First-principles data

1. Mg2CdO3 (space group Cc), at 600 K: r²SCAN lattice thermal conductivity κL 7.3 W/m-K, κL (isotopically pure) 7.4 W/m-K, κL at 100 nm grain size 4.8 W/m-K, lattice thermal diffusivity αL 2.5 mm²/s, isochoric heat capacity per unit volume 2.93 MJ/(m³ K), heat-capacity-weighted anharmonic phonon linewidth as a percentage of frequency 1.9
2. Zn₅Mg₂O₇ (space group #44), Imm2 ordered phase, 29% dissimilar pairs: mBJ theoretical bandgap 2.91 eV
3. Y6TeSe5 (space group C2/m): r²SCAN+rVV10 Drude plasma frequency 3.91 eV, RMS Fermi velocity 5.86 ×10⁵ m/s, λ × ρ0 20.1 ×10⁻¹⁶ Ω m², smallest intraband plasma frequency 3.04 eV, ωp,max 4.38 eV, best-axis ρλ 16.5 ×10⁻¹⁶ Ω m²
4. SrLaGa3O7 (space group Cmm2), Ga vacancy, site 4e at 0 0.36 0.54: r²SCAN with HSE06 band edges zero-phonon line energy E_ZPL for capture of a hole by the defect with charge -3 2.53 eV, ⟨ħω⟩ (h⁺ capture, initial q = -3) 30 meV, emission peak energy for radiative hole capture in charge state -3 1.57 eV
5. Ga₂Mg₃Ca₂ (space group #12): r²SCAN bare intraband plasma frequency ħω_p 4.27 eV, lowest unscreened intraband plasma energy over electric-field directions 3.58 eV, lowest plasmon frequency 11.49 eV, quasi-static Q_LSPR (−ε1/ε2) at 633 nm 0.79, solar energy absorption of an opaque layer 31 %, luminous transmittance of a 10 nm thick film 29 %
6. P42/nmc ZrO2(001) on Pnma SrRuO3(101): r²SCAN+rVV10 (remark: an idealized interface; this method failed its lab check) inverse interfacial capacitance density at fixed ionic positions 1.4 m²/F, ΔEOT (frozen ions) 0.5 Å
7. amorphous Zr54Hf27Al19 oxide: r²SCAN+rVV10 (remark: a learned potential made the glass) density d 6.27 g/cc
8. RhOs₃ (space group #187): PBEsol+DMFT at 600 K with a fixed double counting magnetic-ion contribution to the states at the poorer edge of the DMFT gap (0 if there is no gap or a wide band sets it) 0.00 %
9. VRb₂Br₂Cl₄ (space group #139): r²SCAN+U+rVV10 incompressibility 18 GPa
10. InPd₆Cr (space group #123): r²SCAN atomic volume 15.4 Å³ per atom
11. In₂SrCl₄ (space group #12): r²SCAN+rVV10 formation enthalpy -1.75 eV per atom
12. Ni₂LaAsN (space group #63): r²SCAN abs. cross section per particle volume (small sphere in water, 400–700 nm) 22 μm²/μm³, abs. cross section per particle volume (small sphere in water, 700–1350 nm) 8.1 μm²/μm³